Q: What does r2SCAN meta-GGA give for Zr₂TiC₂ (C2/m, No. 12)?
A: The energy above hull is 65 meV/atom, the cohesive energy is 7.08 eV/atom, the states at Fermi level is 0.35 per eV per atom, the unenhanced Sommerfeld coefficient is 4.10 mJ/(mol K²) and the density is 5.80 g/cm³.

Q: What does r²SCAN+rVV10 give for Rb₂Sc₂Bi₂S (I4/mmm, No. 139)?
A: The energy above hull is 0.0 meV/atom, the cohesive energy is 3.76 eV/atom, the states at Fermi level is 0.19 per eV per atom, the unenhanced Sommerfeld coefficient is 3.22 mJ/(mol K²), the density is 5.17 g/cm³ and the formation energy with spin-orbit coupling is -1.143 eV/atom.